Simulation summary

Within DFT-r2SCAN, a (101) slab of ScRuP [Pnma] is found to have a work function of 3.3 eV.

A (110) slab of Sr2MgZn [P4/mmm] (film 8.2 angstroms in thickness) was studied in r2SCAN+SOC, where its work function equals 2.7 eV.

Within DFT-r2SCAN, a (111) slab of Mn2VAl [Fm-3m] (V termination above Mn) is found to have a work function of 3.8 eV.

A (0001) slab of BaSrNi4Ge2 [P-6m2] (a half-occupied layer of Ba termination above Ni) was studied in DFT-r2SCAN, where its work function equals 2.0 eV.

A (122) slab of Zr3P [Pnma] was studied in DFT-r2SCAN, where its work function equals 3.5 eV.

A (101) slab of CaPdSn [Pnma] was studied in DFT-r2SCAN, where its work function equals 3.0 eV.

Within DFT-r2SCAN, a (001) slab of BaTi2Sb2 [I4/mmm] is found to have a work function of 1.4 eV.

A (012) slab of Ti2Si3 [Fmmm] was studied in DFT-r2SCAN, where its work function equals 4.3 eV.

A (71-1) slab of ZrPt5Al [C2/m] was studied in DFT-PBEsol, where its work function equals 5.1 eV.

A (103) slab of SmFe2Si2 [I4/mmm] (non-spin-polarized) was studied in DFT-PBEsol, where its work function equals 4.1 eV.